DFT results

crystal & symmetry & system & functional & result \\
\hline
KCuTiSeS2 & P21/m & - & r2SCAN & CIELAB lightness 63; CIE a* -6; color parameter b* 14; C* 15 \\
tin selenide Sn2Se3 & R-3m & isolated sheet, 1 layer & PBEsol+D3(BJ) & energy of cleavage 0.68 J/m^2 \\